Simulation summary

Ta₂CoAl₃ [R-3m, rhombohedral] by DFT-r2SCAN -> D(EF) with spin-orbit interaction 0.31 per eV per atom, cohesive energy with SOC 5.51 eV/atom
CaB₆ [Pm-3m, cubic], CB electrons by r2SCAN+SOC (remark: The undoped crystal's own electrons and holes change the coefficient by 10 μV/K or more up to 10²⁰ per cm³ at 300 K, up to 10²⁰ at 600 K and up to 10²⁰ at 900 K, and the second set's often at heavier doping and lower temperature too. Those values, of which some even have their sign reversed, hang on the overlap, and on giving electrons and holes the same relaxation time. r2SCAN can close a real gap. HSE06 gives these bands a gap of 0.37 eV) -> Seebeck coefficient (1e+18 cm⁻³ doping, 600 K) 17 μV K⁻¹, Seebeck coefficient (1e+19 cm⁻³ doping, 600 K) 7 μV K⁻¹, Seebeck coefficient (1e+20 cm⁻³ doping, 600 K) -70 μV K⁻¹, Seebeck coefficient (1e+21 cm⁻³ doping, 600 K) -39 μV K⁻¹